Calculated properties

When TiMgCu2S4 (space group I-4, No. 82) is calculated with DFT (r2SCAN), the cell volume per atom is 19.6 Å3/atom.
When Ga4C3 (space group R-3m, No. 166) (under biaxial strain of +0.8% in the (0001) plane) is calculated with hybrid DFT (HSE06), the cell volume per atom is 12.5 Å3/atom.
We ran DFT (r2SCAN) on PtSi2 (space group Fm-3m, No. 225) and found that its cell volume per atom is 16.0 Å3/atom.
When molybdenum hemicarbide (space group P-3m1, No. 164) is calculated with r2SCAN+D3(BJ)-ATM, the cell volume per atom is 12.4 Å3/atom.